According to r²SCAN+U and HSE06, triclinic NiW3(PO4)6 (#1) (remark: signs depend on the cell's orientation) has a piezoelectric tensor component e31 of 0.13 C m⁻², a piezoelectric tensor component e32 of 0.12 C m⁻², a piezoelectric tensor component e33 of -0.13 C m⁻², a piezoelectric tensor component e34 of -0.04 C m⁻², a piezoelectric tensor component e35 of 0.04 C m⁻² and a piezoelectric tensor component e36 of -0.04 C m⁻². According to r²SCAN+rVV10, Ag8GeTe6 (P1) has a germanium electric field gradient (Vzz) of -2.57 ×10²¹ V/m², a Ge quadrupolar asymmetry parameter ηQ of 0.56, a magnitude of e²qQ/h at the Ge site of 12.2 MHz and a highest zero-field quadrupole resonance frequency of the Ge nuclei of 1.98 MHz. At the r²SCAN+D3(BJ) level, trigonal Zr3S2Se4 (#164) (-2% (0001) biaxial strain) shows a mean atomic volume of 23.8 Å³ per atom. According to r²SCAN+U + spin-orbit coupling, electrons in Cs2NiF6 (Fm-3m) (remark: The electrons are so heavy that they may hop rather than move in bands, which the calculation assumes) has a maximum power factor divided by relaxation time at 300 K of 8.5 ×10¹⁰ W/(m K² s), a maximum power factor divided by relaxation time at 600 K of 6.6 ×10¹⁰ W/(m K² s) and a maximum power factor divided by relaxation time at 900 K of 4.8 ×10¹⁰ W/(m K² s). At the DFT (r2SCAN) level, monoclinic aluminum phosphate (#4) shows an Al 3p PDOS per atom integrated over occupied states of 0.7, an occupied Al 3p band centre relative to the VBM of -4.38 eV, a P 3p PDOS per atom integrated over occupied states of 1.1, an occupied P 3p band centre relative to the VBM of -5.20 eV, an O 2p PDOS per atom integrated over occupied states of 5.1 and an occupied O 2p band centre relative to the VBM of -2.69 eV. According to DFT (r2SCAN), monoclinic RaLaF5 (#15) has a ΔE_hull of 4 meV per atom, an E_coh per atom of 5.72 eV per atom, a ρ_calc of 6.30 g/cm³ and a formation energy with SOC of -4.315 eV per atom. According to DFT (r2SCAN), tetragonal AgCu2SbTe4 (#121) has a c33 of 65.16 GPa, a c44 of 24.13 GPa, a Poisson's ratio (Voigt–Reuss–Hill average) of 0.338, a longitudinal acoustic velocity (polycrystalline average) of 3.480 km/s, a polycrystalline transverse sound velocity of 1.720 km/s and a Debye temperature ΘD from the average sound velocity of 186.0 K. At the r²SCAN+rVV10 level, monoclinic C4H7CuNO5 (#14) shows a mean Cu spin moment together with the spin it induces in its surroundings of 1 Bohr magnetons. According to DFT (r2SCAN), cubic NiPS (#198) has a 1D u_rms(Ni) at 0 K of 0.040 Å, a 1D u_rms(P) at 0 K of 0.046 Å and a 1D u_rms(S) at 0 K of 0.046 Å. According to r²SCAN+rVV10, PaHIBr (R3m) has a DOS at EF of 0.055 per eV per atom. At the hybrid DFT (HSE06) level, orthorhombic RaAlInTe4 (#23) (uniaxial strain ε = +1.2% along [100]) shows a calculated minimum direct energy gap of 2.237 eV, a strain energy of 0.815 meV per atom and a uniaxial tensile stress (negative in compression) of 0.554 GPa. At the DFT (r2SCAN) level, trigonal MgZn2F6 (#162) shows a softest optical mode frequency at q = 0 (negative if unstable) of 80.20 cm-1, an average ε∞ of 2.262, a n∞ (orientational average) of 1.504 and a linear birefringence (e-ray index minus o-ray index) of -0.042. According to r²SCAN+rVV10, monoclinic K3CeU2Te6 (#12) has a splitting between the top valence band and the next same-spin band of 0.00 eV. At the DFT (r2SCAN) level, rhombohedral HgGa4As4S (#160) (T = 600 K) shows a median heat-carrier speed in the most thermally conductive direction of 1.7 km/s and a median lifetime of phonons carrying heat along the best-conducting direction of 5.4 ps. At the r²SCAN+rVV10 with HSE06 band edges level, trigonal Ge2As2Te5(0001) covered by tetragonal HfO2(101) shows a valence band step from Ge2As2Te5 to HfO2 of -2.94 eV and a conduction band step from Ge2As2Te5 to HfO2 of 2.91 eV. At the DFT (LDA) level, Mn2N (P-31m) shows a near-Fermi-level density of states (DOS, window half-width ≈ 0.2 eV) of 0.881 states/eV per atom, an electron spin polarization in an energy window around EF of 10.16 % and a largest on-site spin moment of 1.773 Bohr magnetons. As measured, Mn2N (ξ-Fe2N type, Pbcn) has an ordered moment of 1.4 μB (for Mn, 230 K, neutron diffraction). According to DFT (r2SCAN), tetragonal MoNiIr2 (#139) has a real part of the dielectric function at 633 nm of 7.9 and an imaginary part of the dielectric function at 633 nm of 37. At the r²SCAN+U level, Mn7Si3O14 (P21) shows a ΔE_hull of 52 meV per atom and a ρ_calc of 4.18 g/cm³. According to r²SCAN+rVV10, L-Mg2NF(001) on top of orthorhombic BaMgF4(010) has a work per unit area to separate the interface into two free surfaces of 0.72 J m⁻², a smallest cross-interface atomic separation of 1.98 Å and an interfacial dipole shift of 0.40 eV. According to r²SCAN+rVV10, monoclinic KZnTiSe3 (#11) has a net magnetic moment μ of 0.17 μB per atom. At the r²SCAN with HSE06 band edges level, YSc2N3 (P-3m1) shows a p-type limit of EF − EV of -0.11 eV and an n-type doping limit (E_CBM − EF) of -2.21 eV. At the r²SCAN+rVV10 level, amorphous Ge36Si17As16Te31 (remark: a learned potential made the glass) shows a density d of 4.95 g/cm³. At the r²SCAN+rVV10 with HSE06 band edges level, cubic BaO(100) covered by tetragonal AlGaAs2(001) [zincblende (100)] shows a valence band step from BaO to AlGaAs2 of 2.12 eV and a conduction band step from BaO to AlGaAs2 of 0.640 eV. According to DFT (r2SCAN), tetragonal Ba2ZrTiN4 (#99) has a piezoelectric stress coefficient e33 maximized over crystal orientation of 0.95 C m⁻², a longitudinal piezoelectric d constant maximised over direction of 12.9 pC/N, a maximum shear piezoelectric response d_shear of 13.5 pC/N, an abs(dh) of 3.4 pC/N, a maximum longitudinal piezoelectric voltage coefficient of 63.3 mV m/N and a max. thickness-mode k² of 3.7 %.